| Formula | Symmetry | Method | Result |
|---|---|---|---|
| CoNiPt2 | P4/mmm | r2SCAN + spin-orbit coupling | spin-only magnetisation 0.83 T |
| V2NbC | #63 | PET-OMat-S (machine-learned potential) | V/N 12.0 Å^3/atom |